With PBEsol+DMFT, we obtain for Al2PdRu (#65) a Sommerfeld constant of 1.960 mJ/(mol K²). Calculations on Bi2W3O16Te2 (#15) with r²SCAN yield a vibrational entropy at 50 K of 58 J/(mol K), a vibrational entropy at 100 K of 161 J/(mol K), a vibrational entropy at 200 K of 356 J/(mol K), a vibrational entropy at 298 K of 518 J/(mol K), a vibrational entropy at 600 K of 858 J/(mol K) and a vibrational entropy at 1000 K of 1136 J/(mol K). With PBEsol+DMFT, we obtain for PbFeGe (#46) a Sommerfeld constant of 48.21 mJ/(mol K²). Calculations on MnCrGeO6 (P42nm) with r2SCAN+U yield a vibrational entropy at 50 K of 2.7 J/(mol K), a vibrational entropy at 100 K of 17.1 J/(mol K), a vibrational entropy at 200 K of 68.4 J/(mol K), a vibrational entropy at 298 K of 121.5 J/(mol K), a vibrational entropy at 600 K of 249.3 J/(mol K) and a vibrational entropy at 1000 K of 356.4 J/(mol K).